Calculated properties

Formula & Symmetry & Method & Result \\
\hline
iron gallium germanide (Fe$_6$GaGe) & No. 123 & r²SCAN & resistivity × MFP, worst axis 10.4 ×10⁻¹⁶ Ω m²; spin polarization of the current 73 % \\
RuO$_2$F$_2$ & No. 92 & r²SCAN & resistivity × MFP, worst axis 67.5 ×10⁻¹⁶ Ω m² \\
Pd9Cu2Zn & P4/mmm & r²SCAN & resistivity × MFP, worst axis 7.71 ×10⁻¹⁶ Ω m² \\
Re3Pd & P63/mmc & r²SCAN & resistivity × MFP, worst axis 18.0 ×10⁻¹⁶ Ω m² \\
Sc2Rh5CuB2 & P4/mbm & r²SCAN & resistivity × MFP, worst axis 32.8 ×10⁻¹⁶ Ω m² \\
La$_3$GeSi & No. 59 & r²SCAN & resistivity × MFP, worst axis 43.0 ×10⁻¹⁶ Ω m²; spin polarization of the current 59 % \\
Au-Zn compound Au$_{13}$Zn$_3$ & No. 99 & r²SCAN & resistivity × MFP, worst axis 16.5 ×10⁻¹⁶ Ω m² \\
Sc$_7$C$_2$Sb$_3$ & No. 65 & r²SCAN & resistivity × MFP, worst axis 86.9 ×10⁻¹⁶ Ω m² \\